{"compound": "Cs3BAs2", "space_group": "C2/c", "method": "r²SCAN+rVV10", "hole effective mass at 19 degrees from the crystallographic c direction [m0]": 2.2, "hole effective mass along the b axis [m0]": 3.8, "hole effective mass at 19° from the normal to the bc plane [m0]": 4.4}
{"compound": "copper tin fluoride (CuSnF₆)", "space_group": "P1̄", "system": "-4.5% uniaxial strain along [010]", "method": "PBEsol", "frequency of the lowest Γ-point optical mode (negative values denote imaginary frequencies) [1/cm]": 103.6}
{"compound": "strontium magnesium silicide (SrMg₂Si₂)", "space_group": "P2₁/m", "method": "r²SCAN", "Vzz at the Sr nucleus [×10²¹ V/m²]": 3.26, "ηQ(Sr)": 0.03, "magnitude of the Sr quadrupole coupling constant [MHz]": 24.1, "frequency of the uppermost Sr NQR line [MHz]": 4.01}
{"compound": "Y9Mg5Ni4", "space_group": "P4/mmm", "method": "r²SCAN", "imaginary part of the dielectric constant due to interband transitions at 3 eV": 11, "imaginary part of the dielectric constant due to interband transitions at 5 eV": 4.7}
{"compound": "RbBe2(BO3)F2", "space_group": "R-3c", "system": "at 300 K", "method": "r²SCAN", "median speed of heat-carrying phonons along the lowest-κ direction [km s⁻¹]": 1.5, "median lifetime of heat-carrying phonons along the direction of lowest thermal conductivity [ps]": 6.5}
{"compound": "Br₂ClInSr", "space_group": "P2₁/m", "system": "neutral In on the Br site (4-fold site), 30-atom cell, from the pure elements", "method": "PBEsol", "remark": "doubtful: the cell, or its vacuum, may be too small for this result", "E_form [eV]": 3.36}
{"compound": "CInSc₂ MAX phase", "method": "r²SCAN", "number of 3d electrons per scandium atom in filled states": 1.7, "number of 5s electrons per indium atom in filled states": 1.3, "occupied In 5s band centre relative to EF [eV]": -4.85, "number of 5p electrons per indium atom in filled states": 2.3, "occupied In 5p band centre relative to EF [eV]": -1.86, "number of 2p electrons per carbon atom in filled states": 3.5}
{"compound": "As₈Se₃Si₆", "space_group": "P31m", "method": "r²SCAN+D4", "atomic volume [Å³ per atom]": 24.2}